Crystal, Symmetry, Theory, Remark, Formation energy by the RPA [eV per atom]
orthorhombic LaSnBi, Cmcm, the RPA on formation and cohesion (on r²SCAN's orbitals), from white Sn, -0.83